Simulation summary

Formula	Space group	Case	expt.	Method	net magnetization [μB per atom]
GdLaO3	#194	-	-	HSE	1.40
NiTeO4	#14	-	-	r²SCAN+U	0.00
CsW2O6	#65	-	-	r²SCAN	0.00
Rb3Bi2NpSe6	C2/m	-	-	r²SCAN+rVV10	0.00
ScHfN	#156	-	-	r²SCAN	0.11
trirutile CoTa2O6	-	-	-	r²SCAN+U	0.00
Ca2NpO5	#15	-	-	r²SCAN+U	0.00
PtAu2ZrO5	Pmn21	-	-	r²SCAN+rVV10	0.01
Rb2TlMoBr6	Pmmn	-	-	r²SCAN+U+rVV10	0.00
PdSi3	P31m	-	-	r²SCAN	0.00
CuCo5Se8	#216	-	-	r²SCAN	0.14
MnTiF6	#148	-	-	rev-vdW-DF2	0.62
Ca3Fe2Si3O12	#230	-	-	r²SCAN+U	0.00
Fe8Ti3O18	Cm	-	-	r²SCAN+U	0.00
Ti2MnPt3	P4/mmm	-	-	r²SCAN	0.22
HfVS2Se2	-	2D sheet	-	HSE03	0.20
NpTa2N5	#63	-	-	r²SCAN	0.00
FeV2O4	Fd-3m	-	saturation moment per atom 0.151 μB (spinel)	r²SCAN+U	0.00
Sc9Sn3N2	#164	-	-	r²SCAN	0.29
hexagonal BaTiO3	-	-	-	r²SCAN	0.00
NaInTe2	#72	-	-	r²SCAN+rVV10	0.00
Cr2Ni5Rh2	#2	-	-	r²SCAN	0.33
Zr3SnO	#63	-	-	r²SCAN	0.00
ScAlO3 perovskite	#62	-	-	PBE0	0.00